DFT results

r2SCAN+rVV10, Reuss's bound at 300 K run on Cd3MgS4 [P-43m] finished: Reuss bulk modulus at 300 K by r2SCAN with dispersion forces = 61.2 GPa